YPtCrO₅ (P2₁2₁2₁)
functional: PET-OMat, harmonic, on a structure that the potential relaxed and DFT didn't
ω_upper/ω_lower of the lowest phonon gap (MLIP, 1 if none): 1.02
zero-point energy from a machine-learned potential: 68.9 meV per atom
vibrational entropy at 298 K by a learned potential: 142.4 J/(mol K)

Sr₂YAgCu₂O₇ (Ima2)
functional: r²SCAN
convex hull distance ΔE_hull: 77 meV per atom
cohesion energy: 4.89 eV atom⁻¹
DOS at EF: 0.15 per eV per atom
band-structure Sommerfeld coefficient γ_band: 4.7 mJ/(mol K²)
volumetric mass density: 6.02 g/cc

TiTaSi₂P₂ (P4mm)
functional: r²SCAN
convex hull distance ΔE_hull: 84 meV per atom
cohesion energy: 5.49 eV atom⁻¹
DOS at EF: 0.24 per eV per atom
band-structure Sommerfeld coefficient γ_band: 3.48 mJ/(mol K²)
volumetric mass density: 6.45 g/cc
formation energy with SOC: -0.694 eV atom⁻¹

Mn₈Cr (I4/mmm)
functional: PBEsol+DMFT
electronic specific heat coefficient: 100.35 mJ/(mol K²)